Computed values

We ran PET-OMat-S+D3(BJ) (machine-learned potential) on orthorhombic Al1 I1 S1 in Pmn21, No. 31 and found that its cell volume per atom is 29 Å³/atom.